Calculations on cubic RuAl(100)/monoclinic Bi2Se3O10(11-1) with r2SCAN+rVV10 with HSE06 band edges (remark: this method failed a lab check: a barrier's change between two metals on one substrate) yield an electron barrier of 1.27 eV and a hole barrier of 3.42 eV.